Computed values

[PBEsol+DMFT at 600 K with a fixed double counting, paramagnetic] AsScV in I4/mmm, double counting: fixed, kelvin: 600: PM-state E_gap (DMFT) = 0.0 eV, DFT+DMFT mass enhancement factor = 1.2, DMFT electronic specific heat coefficient per formula unit = 6.4 mJ/(mol K²), maximum persistent local magnetic moment along one axis in the paramagnetic state (DMFT) = 0.3 Bohr magnetons, largest instantaneous local magnetic moment along one axis from DMFT = 1.88 Bohr magnetons
[PBEsol+DMFT at 600 K with a fixed double counting, paramagnetic] BFe5 in Cmcm, double counting: fixed, kelvin: 600: PM-state E_gap (DMFT) = 0.0 eV, DMFT persistent local moment = 1.9 Bohr magnetons, instantaneous on-site magnetic moment m_inst (DMFT) = 2.39 Bohr magnetons
[PBEsol+DMFT at 600 K with a fixed double counting, paramagnetic] Co5CuSn3Zr3 in P3m1, double counting: fixed, kelvin: 600: PM-state E_gap (DMFT) = 0.0 eV, DFT+DMFT mass enhancement factor = 2.2, DMFT electronic specific heat coefficient per formula unit = 73.7 mJ/(mol K²), maximum persistent local magnetic moment along one axis in the paramagnetic state (DMFT) = 0.7 Bohr magnetons, largest instantaneous local magnetic moment along one axis from DMFT = 1.50 Bohr magnetons
[PBEsol+DMFT at 600 K with a fixed double counting, paramagnetic] MnPV in P-62m, double counting: fixed, kelvin: 600: PM-state E_gap (DMFT) = 0.0 eV, DFT+DMFT mass enhancement factor = 2.4, DMFT electronic specific heat coefficient per formula unit = 41.7 mJ/(mol K²), maximum persistent local magnetic moment along one axis in the paramagnetic state (DMFT) = 1.1 Bohr magnetons, largest instantaneous local magnetic moment along one axis from DMFT = 2.19 Bohr magnetons